Calculated properties

Calculations on LiMnIn2Cl5 in Cmc21 with r2SCAN+U+rVV10 shifted to the HSE06 gap yield a computed onset above band gap of 0.05 eV, an onset of direct absorption at 10 per μm of 4.00 eV, a direct absorption at 589 nm of 0.00 per μm and an efficiency of an ideal solar cell 0.5 μm thick by direct absorption of 10.6 %. Calculations on gamma-eucryptite (LiAlSiO4) in Pc (at 300 K) with DFT (r2SCAN) yield a median free path (heat carriers) of 53 nm, a median speed (heat carriers) of 3.6 km/s and a median lifetime (heat carriers) of 12 ps.